| compound | symmetry | functional | result |
|---|---|---|---|
| ordered Ga₀.₆Al₀.₄ | P1̄, No. 2 | r²SCAN | elastic constant (C24) -0.1 GPa; elastic constant (C25) 4.4 GPa; elastic constant (C26) -1.5 GPa; elastic constant (C34) 1.1 GPa; elastic constant (C35) 0.4 GPa; elastic constant (C36) 2.6 GPa |
| Ge2 Mn13 | P1̄, No. 2 | r²SCAN | elastic constant (C24) -3.3 GPa; elastic constant (C25) -8.3 GPa; elastic constant (C26) 9.8 GPa; elastic constant (C34) 19.5 GPa; elastic constant (C35) 26.8 GPa; elastic constant (C36) -6.9 GPa |
| Ge1 Pd1 Si1 Y2 | C2/m, No. 12 | r²SCAN | elastic constant (C11) 171 GPa; elastic constant (C12) 78.6 GPa; elastic constant (C13) 62.9 GPa; elastic constant (C22) 185 GPa; elastic constant (C23) 55.7 GPa; elastic constant (C33) 178 GPa |
| Cd1 Cl2 O1 Pb1 | P2₁/c, No. 14 | r²SCAN | elastic constant (C46) 0.3 GPa |
| ordered ScPtGa₁.₅Al₀.₅ | Cm, No. 8 | r²SCAN | elastic constant (C11) 230 GPa; elastic constant (C12) 84.4 GPa; elastic constant (C13) 78.3 GPa; elastic constant (C22) 221 GPa; elastic constant (C23) 119 GPa; elastic constant (C33) 159 GPa |
| Al1 C1 Ta3 | Cmcm, No. 63 | r²SCAN | elastic constant (C44) 113 GPa; elastic constant (C55) 125 GPa; elastic constant (C66) 175 GPa |
| Ag2MnAlS4 | I-4 | r²SCAN | elastic constant (C16) -0.8 GPa |
| Hf4 In1 Ru5 | P4/mmm, No. 123 | r²SCAN | elastic constant (C11) 385 GPa; elastic constant (C12) 121 GPa; elastic constant (C13) 116 GPa; elastic constant (C33) 367 GPa; elastic constant (C44) 86.8 GPa; elastic constant (C66) 97.5 GPa |
| Ni2 Rh1 Sc3 | P4/mmm, No. 123 | r²SCAN | elastic constant (C11) 205 GPa; elastic constant (C12) 85.2 GPa; elastic constant (C13) 92.3 GPa; elastic constant (C33) 191 GPa; elastic constant (C44) 54.0 GPa; elastic constant (C66) 51.8 GPa |
| As1 Bi1 Zr2 | P6₃/mmc, No. 194 | r²SCAN | elastic constant (C11) 158 GPa; elastic constant (C12) 71.0 GPa; elastic constant (C13) 82.7 GPa; elastic constant (C33) 172 GPa; elastic constant (C44) 97.4 GPa |
| Ga1 Pd2 Sb1 Ti2 | I4̄2d, No. 122 | r²SCAN | elastic constant (C11) 182 GPa; elastic constant (C12) 111 GPa; elastic constant (C13) 109 GPa; elastic constant (C33) 180 GPa; elastic constant (C44) 66.5 GPa; elastic constant (C66) 66.4 GPa |
| Al3 Ge2 Y3 Zn1 | P6̄2m, No. 189 | r²SCAN | elastic constant (C11) 137 GPa; elastic constant (C12) 60.7 GPa; elastic constant (C13) 54.7 GPa; elastic constant (C33) 159 GPa; elastic constant (C44) 72.6 GPa |
| As2 La6 P3 Sb1 | C2/m, No. 12 | r2SCAN+rVV10 | elastic constant (C46) -8.9 GPa |
| Sc6Se2S3 | C2/m | r²SCAN | elastic constant (C46) 18.5 GPa |
| Cl6 Cu1 Mn1 Tl2 | I4/m, No. 87 | r2SCAN+U | elastic constant (C11) 59.5 GPa; elastic constant (C12) 22.0 GPa; elastic constant (C13) 23.2 GPa; elastic constant (C33) 33.4 GPa; elastic constant (C44) 10.4 GPa; elastic constant (C66) 21.2 GPa |
| SrCuScSe2S | Cmcm | r²SCAN | elastic constant (C11) 134 GPa; elastic constant (C12) 36.5 GPa; elastic constant (C13) 30.1 GPa; elastic constant (C22) 98.3 GPa; elastic constant (C23) 37.8 GPa; elastic constant (C33) 126 GPa |